DFT results

formula	symmetry	case	theory	remark	birefringence (n_e − n_o)
TaNO	I41md	-0.75% biaxial strain in the (001) plane	r2SCAN	doubtful: two programs disagree under PBEsol	-0.052